DFT results

Crystal  Symmetry  Method  Maximum spin polarization of the current over all directions [%]  Largest altermagnetic splitting between spin-up and spin-down bands [eV]  Average altermagnetic (AM) splitting of opposite-spin bands [eV]
AlV$_{2}$O$_{4}$  I4$_{1}$/amd  r2SCAN+U  89  0.98  0.095